Simulation summary

ZrS2 (space group C2/m) / PET-OMat-S+D3(BJ) (machine-learned potential) / formation energy: -1.61 eV per atom; vs experiment: ZrS2 (P-3m1): formation enthalpy = -138 kcal/mol, or -1.99 eV/atom (298 K)
BaGa2SiS6 (space group P1) / r2SCAN meta-GGA / formation energy: -1.23 eV per atom
CaMg2Rh (space group Cmcm) / r2SCAN meta-GGA / formation energy: -0.37 eV per atom
PtAg2CuSn2 (space group Immm) / SevenNet-l3i5 (machine-learned potential) / formation energy: -0.08 eV per atom
Y3ZnGa3Sn2 (space group P-62m) / r2SCAN meta-GGA / formation energy: -0.58 eV per atom
K2MgTe2 (space group Cmc21) / r2SCAN+rVV10 / formation energy: -1.20 eV per atom
Pb3SnCd2Te6 (space group P3m1) / r2SCAN meta-GGA (remark: doubtful: it includes the strain energy of another functional's geometry) / formation energy: -0.41 eV per atom
Co2PdNi3 (space group C2/m) / r2SCAN+rVV10 (remark: doubtful: it includes the strain energy of another functional's geometry) / formation energy: 0.05 eV per atom
Sr4Ga2O7 (space group P21/c) / r2SCAN meta-GGA / formation energy: -2.71 eV per atom
InPu2F8 (space group Cm) / r2SCAN+U / formation energy: -3.63 eV per atom
HfCr2N (space group Cmmm) / DFT (PBEsol) / formation energy: -0.57 eV per atom
Hg6Cd2Se3STe4 (space group Pm) / PET-OMat-S (machine-learned potential) / formation energy: -0.25 eV per atom
Co28Al (space group I-43m) / r2SCAN meta-GGA / formation energy: 0.01 eV per atom
monoclinic potassium chlorate / vdW-DF-cx / formation energy: -0.83 eV per atom; vs experiment: formation enthalpy = -95.1 kcal/mol (single crystal, 298 K)
phosphorus trichloride (space group Pnma) / r2SCAN+rVV10 / formation energy: -0.87 eV per atom
K2CaBr4 (space group I4/mmm) / DFT (PBEsol) / formation energy: -1.97 eV per atom
Ni2In-type calcium hydride (space group P63/mmc), starting from the P63/mmc structure / OFR2 / formation energy: -0.58 eV per atom; vs experiment: CaH2 (Pnma): formation enthalpy = -186.2 kJ/mol, or -0.6433 eV/atom (298 K)
TiNbAl6 (space group P4/mmm) / DFT (PBEsol) / formation energy: -0.42 eV per atom
La6GeS5 (space group C2/m) / r2SCAN+rVV10 / formation energy: -2.25 eV per atom
potassium oxide (space group P42/mnm) / r2SCAN meta-GGA / formation energy: -1.12 eV per atom; vs experiment: K2O (anti-fluorite, Fm-3m): formation enthalpy = -86.4 kcal/mol (298 K)
Ta6CN2 (space group P-31m) / r2SCAN+rVV10 / formation energy: -0.90 eV per atom
gadolinium pyrosilicate (space group P21/c) / r2SCAN meta-GGA / formation energy: -3.44 eV per atom
Ac3CrN5 (space group I4/mcm) / r2SCAN meta-GGA / formation energy: -1.32 eV per atom
Li3RhH6 (space group C2/m) / vdW-DF2 (remark: doubtful: it includes the strain energy of another functional's geometry) / formation energy: -0.49 eV per atom
ZrHf2B6 (space group P6/mmm) / DFT (PBEsol) / formation energy: -1.08 eV per atom
PdAgAu2 (space group P4/mmm) / r2SCAN meta-GGA / formation energy: -0.11 eV per atom
TaNbCo2Sn2 (space group Pm) / r2SCAN meta-GGA / formation energy: -0.27 eV per atom
LaAu2Li2 (space group I4/mmm) / GAM / formation energy: -0.40 eV per atom
MnPt0.75Rh0.25 (space group P4/mmm), chemically disordered alloy / r2SCAN meta-GGA / formation energy: -0.69 eV per atom
K5TcO6 (space group C2/m) / r2SCAN meta-GGA / formation energy: -1.68 eV per atom
Ba4MgAg3 (space group Pmm2) / r2SCAN meta-GGA / formation energy: -0.19 eV per atom
L12 PdCu3 (space group Pm-3m) / r2SCAN meta-GGA / formation energy: -0.10 eV per atom